NaHfAsSe in R3m was studied in r2SCAN meta-GGA, where its Hf–As nearest-neighbor distance equals 2.65 Å, its Hf–Se nearest-neighbor distance equals 2.78 Å and its Na–As nearest-neighbor distance equals 2.99 Å. intermetallic Sr2CaRh in Cmcm was studied in r²SCAN+rVV10, where its Ca–Rh nearest-neighbor distance equals 2.82 Å and its Sr–Rh nearest-neighbor distance equals 3.13 Å.